DFT results

Crystal & Space group & Case & Theory & Remark & Result \\
\hline
Cr$_2$SiV & Ama2 & - & r2SCAN & - & hydrostatic bulk modulus 183 GPa \\
AsLuO$_4$ & P2$_1$/c & - & HSE06 & - & density 8.083 g/cm³; mean distance to the nearest neighbour 1.860 Å; lattice constant a 7.204 Å; lattice constant b 5.125 Å; lattice constant c 7.110 Å; β of the conventional cell 100.7 ° \\
Ga2CrMoO6 & C2/c & - & r2SCAN+U & - & energy above hull 7 meV/atom; density 5.65 g/cm³ \\
Ca$_2$InO$_6$V & P2$_1$/c & temperature: 300 K & r2SCAN & - & frequency below which heat is carried (50%) 69 cm-1; frequency below which heat is carried (90%) 218 cm-1 \\
AlCo$_2$SbTa$_2$ & I-42d & - & r2SCAN & doubtful & electron effective mass 1.22 electron masses \\
SeTe & P1 & n-type conduction & r2SCAN + SOC & The undoped crystal's own electrons and holes change the coefficient by 10 μV/K or more up to 10¹⁸ per cm³ at 600 K and up to 10¹⁹ at 900 K, and the second set's often at heavier doping and lower temperature too. Those values hang on the gap, and on giving electrons and holes the same relaxation time. r2SCAN usually makes a gap too narrow. HSE06 gives these bands a gap of 0.86 eV & Seebeck coefficient at 900 K (doping 1e+19 per cm³) -324 μV/K; Seebeck coefficient at 900 K (doping 1e+20 per cm³) -229 μV/K; Seebeck coefficient at 900 K (doping 1e+21 per cm³) -130 μV/K \\
Ba2CuPtO6 & P-3m1 & - & r2SCAN+U & - & electrons per atom (filled shells, O 2p) 5.0; band centre from the Fermi level (filled shells, O 2p) -2.68 eV \\
Mn$_5$S$_6$ & P-31c & - & r2SCAN & - & magnetic moment 0.00 μB per atom \\
AlGeP & P3m1 & - & HSE06 + SOC & - & undoped Seebeck coefficient (a, 600 K) 196 μV/K; undoped Seebeck coefficient (a, 900 K) 70 μV/K; undoped Seebeck coefficient (c, 600 K) -1166 μV/K; undoped Seebeck coefficient (c, 900 K) -866 μV/K \\
full-Heusler Mn$_2$SiV & - & double counting: fixed, bands: r2scan, kelvin: 600 & r2SCAN+DMFT at 600 K with a fixed double counting, paramagnetic & - & paramagnet's gap by DMFT 0.0 eV; mass enhancement by DMFT 1.38; electronic heat capacity coefficient γ by DMFT, per formula unit 9.6 mJ/(mol K²); paramagnet's largest lasting local moment along one axis by DMFT 0.27 μB; largest instantaneous local moment along one axis by DMFT 1.82 μB \\
AgCaF$_8$Li$_2$ & C2/m & - & r2SCAN & - & electron density of states mass 11 m_e; effective density of conduction states at 300 K 9e+20 per cm³; distance to the next conduction band of its spin 0.03 eV; hole mass 9.1 m_e; hole density of states mass 23 m_e; effective density of valence states at 300 K 2.8e+21 per cm³ \\
AlAuTi & F-43m & - & r2SCAN & - & shear modulus 61.5 GPa; Young's modulus 159 GPa; Poisson ratio 0.30; density 8.08 g/cm³; hydrostatic bulk modulus 131 GPa; universal anisotropy index 0.41 \\